Simulation summary

tetragonal Ca2MgZn3Sn4 in No. 115
functional: r²SCAN
theoretical band gap: 0.00 eV

tetragonal Mg2CuGaSe4 in No. 121
functional: DSH
theoretical band gap: 2.98 eV

monoclinic FrPN2 in No. 15
functional: HSE06
theoretical band gap: 4.08 eV

trigonal ScAl5N6 in No. 156, +3% biaxial strain in (0001), no Poisson relaxation
functional: r2SCANh
theoretical band gap: 4.08 eV

rhombohedral In4Al3P6Sb in No. 160, with the lattice vectors of In4Al3As6Sb
functional: SOGGA
theoretical band gap: 0.00 eV

Sn3S2Se4 in P-3m1, +1.5% biaxial strain in the (0001) plane
functional: r2SCAN+D3(BJ)
theoretical band gap: 1.04 eV

rhombohedral GaSiTe in No. 166
functional: DD-r2SCANH with spin-orbit coupling
theoretical band gap: 1.43 eV

TmP5 in P21/m
functional: r²SCAN
remark: 4f levels left out
theoretical band gap: 0.33 eV

orthorhombic magnesium indium telluride in No. 40
functional: r²SCAN
theoretical band gap: 0.92 eV

LiAgO in I4/mmm
functional: HSE06
theoretical band gap: 2.40 eV

CuRh5S8 in F-43m
functional: r²SCAN
theoretical band gap: 0.00 eV

triclinic C14H12N2O3S in No. 2
functional: HSE06
theoretical band gap: 3.28 eV

trigonal Cr2PdTe6 in No. 162, -0.5% uniaxial deformation along [11-20]
functional: r2SCAN+rVV10
theoretical band gap: 0.00 eV

rhombohedral silver(I) phosphate in No. 161
functional: r²SCAN
theoretical band gap: 0.95 eV

C12H8N2O4S3 in P21212
functional: HSE06
theoretical band gap: 3.01 eV

Sc6GeSe3S2 in C2/m
functional: HSE06
theoretical band gap: 0.00 eV